1. PbSiCSn (Pmn2₁): DFT (PBEsol) unit cell volume 159.2 Å³, number of formula units Z 2
2. Ca2ZnNSb (P21/m): SevenNet-0 (machine-learned potential) unit cell volume 222.6 Å³, number of atoms in the cell 10, volume per atom 22.26 Å³
3. SiGeC₂ (P4̄m2): PET-OMAD-S (machine-learned potential) unit cell volume 88.76 Å³, number of formula units Z 2
4. AgAu4Sn (C2/m): r2SCAN meta-GGA unit cell volume (12 atoms) 220.4 Å³, volume per atom 18.37 Å³
5. VSnS₃Se (Pm): rev-vdW-DF2 unit cell volume 128.1 Å³, number of formula units Z 1
6. BaSnO₃ (Pnma): r2SCAN meta-GGA unit cell volume (Z = 4) 365.6 Å³, volume per atom 18.28 Å³
7. Hf2InN (R3m): DFT (PBEsol) unit cell volume (hexagonal axes, Z = 3) 197.2 Å³, volume per atom 16.43 Å³
8. AgCa2YSe4 (Cmmm): r2SCAN meta-GGA unit cell volume (16 atoms) 403.8 Å³
9. W2NbMo5 (C2/m): MACE-MPA-0 (machine-learned potential) unit cell volume (16 atoms) 257.8 Å³
10. Fe2Ga (P-3m1): DFT-LDA unit cell volume (Z = 1) 34.14 Å³
11. β-BaZn2As2 (I4/mmm): DFT (PBEsol) unit cell volume (10 atoms) 222.0 Å³, volume per atom 22.20 Å³
12. W₂S₃Se (P3m1): vdW-DF2 unit cell volume 125.8 Å³, number of formula units Z 1
13. HfNbC2 (R-3m): PET-OMat-S (machine-learned potential) unit cell volume (hexagonal axes, Z = 3) 143.1 Å³
14. KSrP (Pnma): r2SCAN meta-GGA unit cell volume 383.0 Å³, number of formula units Z 4
15. Nd(SO₄)Cl (P2₁/c): r2SCAN meta-GGA unit cell volume 418.3 Å³, number of atoms in the cell 28
16. Mg₅NbO₆ (C2/m): MS-PBEl unit cell volume (24 atoms) 239.9 Å³
17. SrLuCuS₃ (Cmcm): r2SCAN meta-GGA unit cell volume (24 atoms) 506.6 Å³, volume per atom 21.11 Å³
18. AgSnSb (P3m1): PET-OMAD-S (machine-learned potential) unit cell volume 72.90 Å³, number of formula units Z 1, volume per atom 24.30 Å³
19. Ba₂Y₂LiAg₃ (I4mm): DFT (PBEsol) unit cell volume 440.6 Å³, number of atoms in the cell 16
20. Si₂N₂O (Cmc2₁): PET-OMat-S (machine-learned potential) unit cell volume (Z = 4) 243.1 Å³
21. Ga₅P₂As₂Sb (Imm2): PET-OMAD-S (machine-learned potential) unit cell volume 452.1 Å³, number of formula units Z 2, volume per atom 22.61 Å³
22. brizziite (NaSbO₃): CHGNet 0.3.0 (machine-learned potential) unit cell volume (hexagonal axes) 407.2 Å³, number of formula units Z 6
23. YAg₂Zn₂GaTe₂O₁₂ (I4₁/acd): r2SCAN meta-GGA unit cell volume (Z = 8) 2005 Å³, volume per atom 12.53 Å³
24. PtCoB₂ (Pmn2₁): DFT (PBEsol) unit cell volume (Z = 2) 74.49 Å³
25. Lu15RuW8O48 (P2): r2SCAN meta-GGA unit cell volume 857.5 Å³, number of formula units Z 1
26. W (Im-3m): DFT (PBEsol) unit cell volume (2 atoms) 31.35 Å³
27. CdZnO₂ (P3m1): vdW-DF2 unit cell volume 124.3 Å³, number of formula units Z 2
28. AlB₃N₂P₂ (Pmm2): optB88-vdW unit cell volume 108.0 Å³, number of formula units Z 1
29. Na2LiBiO4 (P42/mnm): r²SCAN+rVV10 unit cell volume (32 atoms) 370.9 Å³, volume per atom 11.59 Å³
30. Janus SnSSe: r²SCAN+D3(BJ) unit cell volume 73.80 Å³, number of atoms in the cell 3
31. Pt₄Zn₂Ga (Immm): optB86b-vdW unit cell volume 205.8 Å³, number of atoms in the cell 14, volume per atom 14.70 Å³
32. Fr2AgGaF6 (Fm-3m): r2SCAN meta-GGA unit cell volume 705.6 Å³, number of formula units Z 4